Crystal & Space group & Method & Result \\
\hline
Ti3MoRh2 & P-3m1 & PET-OMat-S (machine-learned potential) & conventional cell volume (Z = 2) 181.3 Å³ \\
Hf$_{3}$O & P312, #149 & MACE-MPA-0 (machine-learned potential) & unit-cell volume (24 atoms) 414.1 Å³; volume per atom 17.26 Å³ \\
Ba$_{2}$SiGeSe$_{6}$ & C2, #5 & DFT-HSE06 & conventional cell volume (20 atoms) 600.3 Å³ \\
Nb$_{3}$W$_{2}$ & C2/m, #12 & DFT-HSE06 & unit cell volume 337.2 Å³; number of atoms in the cell 20 \\
ordered Hf$_{0.5}$Zr$_{0.5}$S$_{2}$ & P$\bar{3}$m1, #164 & PBE+D3(BJ) & unit cell volume 129.9 Å³; number of atoms in the cell 6 \\
BaTi6O13 & C2/m & r2SCANh & volume of the conventional unit cell (40 atoms) 518.4 Å³ \\
inverse trirutile WV$_{2}$O$_{6}$ & - & PET-OMat-S (machine-learned potential) & volume of the unit cell (18 atoms) 202.3 Å³ \\
Co$_{3}$(HPO$_{3}$)$_{2}$(OH)$_{2}$ & R$\bar{3}$m, #166 & r2SCAN+U+rVV10 & unit cell volume (hexagonal axes) 545.2 Å³; number of atoms in the cell 51 \\
K$_{2}$TiF$_{6}$ & P$\bar{3}$m1, #164 & r2SCAN+U+rVV10 & unit cell volume 125.9 Å³; number of formula units Z 1 \\
ZrTi2Pd4Sb4 & I-42m & DFT-HSE06 & volume of the conventional unit cell 471.9 Å³; number of atoms in the cell 22; volume per atom 21.45 Å³ \\
In$_{2}$Ge & P$\bar{3}$m1, #164 & DFT-r2SCAN & cell volume (66 atoms) 1732 Å³; volume per atom 26.25 Å³ \\
Fe$_{5}$Hg & Cmmm, #65 & DFT-HSE06 & volume of the unit cell (12 atoms) 168.5 Å³ \\